Computed values

Compound	Symmetry	Theory	Result
CeHfNa<sub>2</sub>Se<sub>4</sub>	P2/m, monoclinic	r2SCAN+rVV10	cell volume V (Z = 1) 195.9 Å³
GaI<sub>12</sub>Sc<sub>7</sub>	R-3, rhombohedral	r2SCAN+rVV10	volume of the unit cell (hexagonal axes, Z = 3) 1935 Å³
O<sub>6</sub>PbSn<sub>2</sub>Sr	P4/mmm, tetragonal	DFT (PBEsol)	volume of the conventional unit cell 134.8 Å³; number of formula units Z 1
MnO<sub>4</sub>S	I-4, tetragonal	r2SCAN+U	unit-cell volume 208.3 Å³; number of formula units Z 2
Ti2MoN3	P-3m1	DFT (PBE)	unit cell volume (6 atoms) 58.55 Å³; volume per atom 9.758 Å³
KLa<sub>2</sub>NbO<sub>6</sub>	C2/m, monoclinic	DFT (r2SCAN)	cell volume (40 atoms) 630.4 Å³
MnV<sub>6</sub>W	P4/mmm, tetragonal	PET-OMat-S (machine-learned potential)	unit cell volume 106.8 Å³; number of formula units Z 1
Mn<sub>3</sub>Sn	Pm-3m, cubic	DFT (r2SCAN)	volume of the conventional unit cell 67.84 Å³; number of formula units Z 1
CaMgGa2Al	I-4m2	optPBE-vdW	unit cell volume 213.7 Å³; number of atoms in the cell 10
SiSe2	P6322	rev-vdW-DF2	conventional cell volume (12 atoms) 418.8 Å³; volume per atom 34.90 Å³
CaMgO<sub>2</sub>	P4/mmm, tetragonal	DFT (r2SCAN)	cell volume V (Z = 1) 49.44 Å³; volume per atom 12.36 Å³
Br<sub>6</sub>InRb<sub>2</sub>V	I4/m, tetragonal	r2SCAN+U+rVV10	volume of the conventional unit cell 633.2 Å³; number of formula units Z 2